We ran r2SCAN meta-GGA on Cu₄HgSe₆Sn₂Te₂Zn (Cm) (uniaxial strain ∥ [010]: +1.5%) and found that its longest distance from Sn to its first shell of neighbours is 2.796 Å and its mean transverse strain is -0.496 %.